First-principles data

Sr2YAlO5 in C2/m | r²SCAN+rVV10 | net moment per formula unit 0.00 μB
FeOCl in Pmmn | BLYP (remark: it relaxed far from the starting structure; in its own antiferromagnetic order) | net moment per formula unit 0.00 μB
Ge11CN16 in Pm | r²SCANh | net moment per formula unit 0.00 μB
PbReF6 in R-3m | TM (remark: another spin order may be lower) | net moment per formula unit 3.00 μB
Fe2Ge2O7 in C2/m | HSE06 | net moment per formula unit 0.00 μB
SrCa14La in P4/mmm | r2SCAN | net moment per formula unit 0.00 μB
SiTe in Cmc21 | r²SCAN+rVV10 | net moment per formula unit 0.00 μB
TlTa6W2Si8N20 in P-6m2 | PBEsol | net moment per formula unit 0.00 μB
GaAl3 in R-3m | r2SCAN | net moment per formula unit 0.00 μB
Hf3P2 in P-3m1 | r2SCAN | net moment per formula unit 0.00 μB
Ba2VO(AsO4)2 in P21 | r²SCAN+U (remark: the magnetic order is undecided) | net moment per formula unit 1.00 μB
Hg2Nb2O7 in Ima2 | r2SCAN | net moment per formula unit 0.00 μB